Computed values

formula	space group	system	theory	remark	result
cubic TcCa2NaH6	Fm-3m	-	r²SCAN	-	mean Bader basin volume V_Bader of Na 7.7 Å3; mean Bader basin volume V_Bader of Ca 13.9 Å3; mean Bader basin volume V_Bader of Tc 18.6 Å3; mean Bader basin volume V_Bader of H 8.9 Å3
orthorhombic InBa	Cmcm	holes	r2SCAN + SOC	The undoped crystal's own electrons and holes change the coefficient by 10 μV/K or more up to 10²¹ per cm³ at 300 K, up to 10²¹ at 600 K and up to 10²¹ at 900 K, and the second set's often at heavier doping and lower temperature too. Those values, of which some even have their sign reversed, hang on the overlap, and on giving electrons and holes the same relaxation time. r2SCAN can close a real gap. HSE06 gives these bands no gap	maximum S²σ/τ at 300 K 0.34 ×10¹⁰ W/(m K² s); maximum S²σ/τ at 600 K 0.0018 ×10¹⁰ W/(m K² s)